Calculated properties

r2SCAN meta-GGA run on TiIrSi (Pnma) finished: intrinsic resistivity at 300 K = 158 uOhm cm
PBEsol+SOC run on NbW5 (Cmmm) finished: intrinsic resistivity at 300 K = 5 uOhm cm
r2SCAN meta-GGA run on hexagonal LaPd2Ga3 (P6/mmm) finished: intrinsic resistivity at 300 K = 19 uOhm cm
r2SCAN meta-GGA run on hexagonal AcCu2Al3 (P6/mmm) finished: intrinsic resistivity at 300 K = 15 uOhm cm
DFT (PBEsol) run on Sc2Ir (I4/mmm) finished: intrinsic resistivity at 300 K = 36 uOhm cm
DFT (PBEsol) run on Ti3Sn (Pmmn), on the lattice of Ti3Al finished: intrinsic resistivity at 300 K = 91 uOhm cm
r2SCAN meta-GGA run on V4AlC3 MAX phase (P63/mmc) finished: intrinsic resistivity at 300 K = 37 uOhm cm
DFT (PBEsol) run on tetragonal Ni3Pt4Zn (I4/mmm) finished: intrinsic resistivity at 300 K = 13 uOhm cm
PBEsol+SOC run on cubic IrSn2 (Fm-3m) finished: intrinsic resistivity at 300 K = 18 uOhm cm
r2SCAN meta-GGA run on MgNi2AuN (P4/mmm) finished: intrinsic resistivity at 300 K = 32 uOhm cm
DFT (PBEsol) run on rhombohedral LaZnGa2 (R-3m), on the lattice of LaAuGa2 finished: intrinsic resistivity at 300 K = 33 uOhm cm
DFT (PBEsol) run on rhombohedral Y4AuZn2Al (R-3m) finished: intrinsic resistivity at 300 K = 61 uOhm cm
r2SCAN meta-GGA run on C54 titanium disilicide (Fddd) finished: intrinsic resistivity at 300 K = 11 uOhm cm [experiment: resistivity = 18 μΩ cm (298 K)]